First-principles data

MgS₂O₇ (space group P1̄), Mg monovacancy (V_{Mg}), Wyckoff position 1a (0, 0, 0) by HSE (remark: further charges may be stable) → transition level above valence band (0/-1) 1.18 eV, transition level below conduction band (0/-1) 6.68 eV, transition level above valence band (-1/-2) 1.80 eV, transition level below conduction band (-1/-2) 6.06 eV
Cu₂CdGeTeS₃ (space group Cm), N-on-Te substitution (N_{Te}) by DD-RSH-CAM → transition level above valence band (0/-1) 0.05 eV, transition level below conduction band (0/-1) 1.47 eV
Ca₃SbBO₃ (space group P6₃/mmc), Ca monovacancy (V_{Ca}), 4f site at (1/3, 2/3, 0.61) by r2SCAN with HSE06 band edges (remark: further charges may be stable) → transition level above valence band (-1/-2) 1.12 eV, transition level below conduction band (-1/-2) 1.77 eV
Bi3B5O12 (space group Pnma), O vacancy, site 4c at 0.34 0.25 0.15 by r2SCAN+rVV10 with HSE06 band edges → transition level above valence band (+2/0) 2.47 eV, transition level below conduction band (+2/0) 2.23 eV, transition level above valence band (0/-1) 3.86 eV, transition level below conduction band (0/-1) 0.84 eV, transition level above valence band (-1/-2) 3.94 eV, transition level below conduction band (-1/-2) 0.76 eV
CsLiHgTe₂ (space group I4̄m2), Ag-on-Hg substitution (Ag_{Hg}) by HSE (remark: further charges may be stable) → transition level above valence band (+1/-1) 0.12 eV, transition level below conduction band (+1/-1) 1.39 eV
CaHfTi₂O₇ (space group P1̄), antisite Hf on the Ca sublattice (Hf_{Ca}), Wyckoff 2i, at 0.25 0.5 0.5 in direct coordinates by r2SCAN with HSE06 band edges (remark: further charges may be stable) → transition level above valence band (+2/+1) 3.77 eV, transition level below conduction band (+2/+1) 0.86 eV
cubic Y2O3 (space group Ia-3), Ge on Y's site next to interstitial H by r²SCAN (remark: some electrons of Ge_Y–H_i(-4) may be the host's own) → transition level above valence band (-2/-4) 4.74 eV
příbramite (CuSbSe2) (space group Pnma), Cu on Sb's site by r2SCAN+rVV10 with HSE06 band edges (remark: further charges may be stable) → transition level above valence band (-1/-2) 0.17 eV, transition level below conduction band (-1/-2) 1.04 eV, transition level above valence band (-2/-4) 0.81 eV, transition level below conduction band (-2/-4) 0.40 eV
LaCuSe₂ (space group P2₁/c), F-on-Se substitution (F_{Se}), atomic position 4e: 0.09, 0.72, 0.5 by r2SCAN with HSE06 band edges → transition level above valence band (+1/0) 1.71 eV, transition level below conduction band (+1/0) 0.02 eV
zinc-blende BeS (space group F-43m), interstitial H by r2SCAN with HSE06 band edges → transition level above valence band (+1/-1) 2.42 eV, transition level below conduction band (+1/-1) 1.67 eV
BaMg₂Sb₂ (space group P3̄m1), K-on-Ba substitution (K_{Ba}) by r2SCAN+rVV10 with HSE06 band edges → transition level above valence band (0/-1) 0.03 eV, transition level below conduction band (0/-1) 1.33 eV
BaZn₂O₃ (space group Immm), Cl-on-O substitution (Cl_{O}), 2c lattice site at (0.5, 0.5, 0) in reduced coordinates by HSE → transition level above valence band (+1/0) 3.15 eV, transition level below conduction band (+1/0) 0.00 eV
4H-Ge (space group P63/mmc), interstitial Cu by r2SCAN with HSE06 band edges → transition level above valence band (+1/0) 0.56 eV, transition level below conduction band (+1/0) 0.01 eV; vs experiment: Ge (Fd-3m): defect level above the valence band = 0.23 eV (for Cu, interstitial Cu, deep donor, level H3, p-type, DLTS)
ErCuS$_2$ (space group Pnma), Er on the Cu site by HSE (remark: 4f levels left out) → transition level above valence band (+2/+1) 2.03 eV, transition level below conduction band (+2/+1) 0.63 eV, transition level above valence band (+1/0) 2.29 eV, transition level below conduction band (+1/0) 0.37 eV, transition level above valence band (0/-1) 2.61 eV, transition level below conduction band (0/-1) 0.05 eV
ZnPtF₆ (space group R3̄), Co-on-Zn substitution (Co_{Zn}) by r2SCAN with HSE06 band edges (remark: further charges may be stable) → transition level above valence band (+1/0) 1.29 eV, transition level below conduction band (+1/0) 3.07 eV
4H-SiC (space group P6₃mc), interstitial N (Nᵢ) by HSE → transition level above valence band (+2/+1) 0.10 eV, transition level below conduction band (+2/+1) 3.04 eV, transition level above valence band (+1/0) 0.93 eV, transition level below conduction band (+1/0) 2.21 eV, transition level above valence band (0/-1) 2.08 eV, transition level below conduction band (0/-1) 1.06 eV
CsCdAsSe₃ (space group P2₁/c), Ge-on-As substitution (Ge_{As}) by r2SCAN+rVV10 with HSE06 band edges → transition level above valence band (0/-1) 1.34 eV, transition level below conduction band (0/-1) 1.49 eV
Cd₃SiO₅ (space group P4/nmm), O monovacancy (V_{O}), 2c lattice site at (0.25, 0.25, 0.89) in reduced coordinates by r2SCAN with HSE06 band edges (remark: further charges may be stable) → transition level above valence band (+2/+1) 1.93 eV, transition level below conduction band (+2/+1) 0.59 eV, transition level above valence band (+1/0) 1.97 eV, transition level below conduction band (+1/0) 0.54 eV
Mg5(BO3)3F (space group Pnma), F on O's site, site 8d at 0.01 0.14 0.81 by HSE → transition level above valence band (+1/-1) 5.03 eV, transition level below conduction band (+1/-1) 2.24 eV
RbNbO3 (space group P4mm), Ba on Rb's site by HSE → transition level above valence band (+1/0) 3.05 eV, transition level below conduction band (+1/0) 0.01 eV
cubic Sc₂O₃, N–Si complex (N_{O}–Si_{Sc}) by HSE → transition level above valence band (+5/+4) 0.77 eV, transition level below conduction band (+5/+4) 4.93 eV, transition level above valence band (+4/+3) 1.49 eV, transition level below conduction band (+4/+3) 4.21 eV, transition level above valence band (+3/+2) 1.86 eV, transition level below conduction band (+3/+2) 3.83 eV
YGaS₃ (space group Ama2), Pm-on-Y substitution (Pm_{Y}) by HSE (remark: 4f levels left out) → transition level above valence band (+2/0) 0.07 eV, transition level below conduction band (+2/0) 2.77 eV
Zn₃TeS₂ (space group Cc), antisite Te on the Zn sublattice (Te_{Zn}), Wyckoff position 4a (0.04, 0.4, 0.03) by DD-RSH-CAM → transition level above valence band (+2/+1) 0.72 eV, transition level below conduction band (+2/+1) 2.37 eV, transition level above valence band (+1/0) 1.27 eV, transition level below conduction band (+1/0) 1.82 eV, transition level above valence band (0/-1) 2.03 eV, transition level below conduction band (0/-1) 1.06 eV
Mg2Si (space group Fm-3m), Li on Mg's site by r2SCAN with HSE06 band edges → transition level above valence band (0/-1) 0.03 eV, transition level below conduction band (0/-1) 0.54 eV
Y6MoO12 (space group R-3), interstitial H by DD-RSH-CAM (remark: further charges may be stable) → transition level above valence band (+1/0) 3.46 eV, transition level below conduction band (+1/0) 1.67 eV
KTP-type KSnO(PO₄), interstitial H (Hᵢ) by DD-RSH-CAM → transition level above valence band (+1/-1) 6.16 eV, transition level below conduction band (+1/-1) 1.63 eV
cubic AlN (space group F4̄3m), Si-on-N substitution (Si_{N}) by HSE (remark: further charges may be stable) → transition level above valence band (0/-1) 3.07 eV, transition level below conduction band (0/-1) 1.49 eV
Na₃AsS₃ (space group P2₁3), F-on-S substitution (F_{S}) by HSE → transition level above valence band (+1/0) 1.49 eV, transition level below conduction band (+1/0) 1.94 eV, transition level above valence band (0/-1) 2.30 eV, transition level below conduction band (0/-1) 1.13 eV
antiperovskite Sr₃GeO (space group Pnma), F-on-O substitution (F_{O}) by HSE → transition level above valence band (+1/0) 0.73 eV, transition level below conduction band (+1/0) 0.00 eV
a-In₂O₃, Ni-on-In substitution (Ni_{In}), averaged over sites by HSE (remark: this method failed its lab check; a learned potential made the glass) → transition level above valence band (0/-1) 1.44 eV, transition level below conduction band (0/-1) 0.68 eV
smithsonite (ZnCO3) (space group R-3c), interstitial O by DD-RSH-CAM → transition level above valence band (-1/-2) 4.40 eV, transition level below conduction band (-1/-2) 3.80 eV
ordered PbZr₀.₅Ti₀.₅O₃ (space group R3m), Nb-on-Zr substitution (Nb_{Zr}) by DD-RSH-CAM → transition level above valence band (+1/-1) 3.24 eV, transition level below conduction band (+1/-1) 1.12 eV